Simulation summary

[HSE06] Cd2SnPb3Te6 (P-3m1, trigonal), P-3m1 chemical order, 17% hetero-pairs: density = 7.520 g/cm³, mean distance to the nearest neighbour = 3.137 Å, lattice constant a = 4.494 Å, lattice constant c = 43.70 Å
[r2SCAN] Pt3Ni5 (Immm, orthorhombic): density = 14.60 g/cm³, energy above competing phases = 6 meV/atom, cohesive energy = 5.12 eV/atom, states at Fermi level = 1.00 per eV per atom
[r2SCAN] wakefieldite (yttrium orthovanadate): density = 4.24 g/cm³, energy above competing phases = -200 meV/atom, cohesive energy = 6.65 eV/atom [measured: density = 4.22 g/cm³ (298 K)]
[r2SCAN] WAlCaSr2N5 (P-1, triclinic): density = 5.11 g/cm³, cohesive energy = 5.35 eV/atom
[r2SCAN+rVV10] Laves phase Bi2Cs (Fd-3m, cubic): density = 8.00 g/cm³, cohesive energy = 2.33 eV/atom, states at Fermi level = 0.43 per eV per atom
[r2SCAN+rVV10] amorphous yttrium hafnium zirconium oxynitride (Y0.39Hf0.31Zr0.3O1.119N0.457) (remark: a learned potential made the glass): density = 6.71 g/cm³
[r2SCAN+rVV10] amorphous Si0.67La0.2Al0.13O1.84 (remark: a learned potential made the glass): density = 3.23 g/cm³
[r2SCAN+rVV10] ScTlS2 (R-3m, rhombohedral): density = 5.69 g/cm³, cohesive energy = 4.78 eV/atom
[r2SCAN+rVV10] Sn4Se3S (Cm): density = 5.887 g/cm³, mean distance to the nearest neighbour = 2.702 Å, lattice constant a = 8.810 Å, lattice constant b = 8.245 Å, lattice constant c = 6.269 Å, β of the conventional cell = 112.9 °
[PBEsol] AuAs (Imma): density = 11.45 g/cm³, mean distance to the nearest neighbour = 2.526 Å, lattice constant a = 3.628 Å, lattice constant b = 10.30 Å, mean distance from the As site to its 4 nearest neighbours = 2.526 Å
[r2SCAN] YFe3Al9 (C2/m): density = 4.24 g/cm³, energy above competing phases = -3 meV/atom, cohesive energy = 4.22 eV/atom, states at Fermi level = 0.33 per eV per atom
[rev-vdW-DF2] BiTeSe4 (P2/m, monoclinic): density = 6.64 g/cm³, states at Fermi level = 0.481 per eV per atom